Calculated properties

1. HoAl3Cl12 (P3112): r²SCAN+rVV10 (remark: 4f levels left out) E above hull 37 meV atom⁻¹, theoretical density 2.37 g cm⁻³
2. SnMo(PO4)2 (C2/m): r²SCAN+U E above hull 92 meV atom⁻¹, theoretical density 4.21 g cm⁻³, E_form (SOC) -2.190 eV per atom
3. C4HCl2NO2 (P21/c): r²SCAN+rVV10 E above hull 174 meV atom⁻¹, cohesive energy of the solid 5.05 eV per atom, theoretical density 1.98 g cm⁻³
4. Ag3ReCl2F6 (C2/m): DFT (r2SCAN) E above hull 5 meV atom⁻¹, cohesive energy of the solid 3.60 eV per atom, theoretical density 5.42 g cm⁻³, E_form (SOC) -1.595 eV per atom
5. yttrium orthoferrite (YFeO3) (C2/m): r²SCAN+U E above hull 121 meV atom⁻¹, theoretical density 4.96 g cm⁻³ [observed: YFeO3 (perovskite, Pnma): density 5.667 g/cm³ (from unit-cell volume)]
6. K2CdO2 (Pbcn): DFT (r2SCAN) E above hull 0.0 meV atom⁻¹, cohesive energy of the solid 2.99 eV per atom, theoretical density 3.88 g cm⁻³
7. RbHgBrCl2 (Cmcm): r²SCAN+rVV10 E above hull 33 meV atom⁻¹, cohesive energy of the solid 2.47 eV per atom, theoretical density 4.65 g cm⁻³, E_form (SOC) -1.331 eV per atom
8. Cu3TaSe2S2 (Cmm2): DFT (r2SCAN) E above hull 0.0 meV atom⁻¹, cohesive energy of the solid 4.49 eV per atom, theoretical density 5.68 g cm⁻³, E_form (SOC) -0.662 eV per atom
9. KAgZn2Cl6 (C2/c): r²SCAN+rVV10 E above hull 34 meV atom⁻¹, cohesive energy of the solid 2.96 eV per atom, theoretical density 3.09 g cm⁻³
10. CsDyZnSe3 (Cmcm): r²SCAN+rVV10 (remark: 4f levels left out) E above hull 0.0 meV atom⁻¹, theoretical density 5.61 g cm⁻³ [observed: density 5.59 g/cm³ (orthorhombic, 153 K, X-ray density)]
11. Ba3Fe2RhO9 (P-3m1): r²SCAN+U E above hull 15 meV atom⁻¹, theoretical density 6.53 g cm⁻³
12. CsCd2MnI8 (P-1): r²SCAN+U+rVV10 E above hull 105 meV atom⁻¹, theoretical density 4.85 g cm⁻³, E_form (SOC) -0.768 eV per atom
13. YIn5I8 (C2): r²SCAN+rVV10 E above hull 52 meV atom⁻¹, cohesive energy of the solid 2.87 eV per atom, theoretical density 5.09 g cm⁻³, E_form (SOC) -0.767 eV per atom
14. La4Ga6O15 (Ima2): DFT (r2SCAN) E above hull 12 meV atom⁻¹, cohesive energy of the solid 5.79 eV per atom, theoretical density 5.94 g cm⁻³
15. PbHg2CdF8 (I-4m2): DFT (r2SCAN) E above hull 7 meV atom⁻¹, cohesive energy of the solid 3.05 eV per atom, theoretical density 8.28 g cm⁻³, E_form (SOC) -2.023 eV per atom
16. K2NpBr2Cl4 (I4/mmm): r²SCAN+U E above hull 36 meV atom⁻¹, theoretical density 3.51 g cm⁻³
17. Eu2GdSbO6 (I4/m): DFT (r2SCAN) E above hull 104 meV atom⁻¹, cohesive energy of the solid 5.63 eV per atom, theoretical density 7.89 g cm⁻³, E_form (SOC) -2.822 eV per atom
18. NaAuThTe3 (Cmcm): r²SCAN+rVV10 E above hull 15 meV atom⁻¹, cohesive energy of the solid 4.18 eV per atom, theoretical density 7.53 g cm⁻³, E_form (SOC) -1.042 eV per atom
19. Ba2SbAt (R-3m): r²SCAN+rVV10 E above hull 0.0 meV atom⁻¹, theoretical density 5.41 g cm⁻³, E_form (SOC) -1.522 eV per atom
20. PbNiUO6 (P312): r²SCAN+U E above hull 57 meV atom⁻¹, theoretical density 8.64 g cm⁻³
21. ScTaPt2Sn2 (Pmn21): DFT (r2SCAN) E above hull 14 meV atom⁻¹, cohesive energy of the solid 5.89 eV per atom, theoretical density 11.37 g cm⁻³, E_form (SOC) -0.914 eV per atom
22. C11H11ClN2O2S (P-1): r²SCAN+rVV10 E above hull 290 meV atom⁻¹, cohesive energy of the solid 4.80 eV per atom, theoretical density 1.58 g cm⁻³
23. C6H14N8O10S (C2/c): r²SCAN+rVV10 E above hull 111 meV atom⁻¹, cohesive energy of the solid 4.50 eV per atom, theoretical density 1.91 g cm⁻³
24. Ba2BeO3 (Cmce): DFT (r2SCAN) E above hull 52 meV atom⁻¹, cohesive energy of the solid 5.56 eV per atom, theoretical density 5.89 g cm⁻³